{"formula": "LiBaScAs2", "sg": "I-4m2", "xc": "r2SCAN0", "unit cell volume [Å³]": 252.5, "number of formula units Z": 2}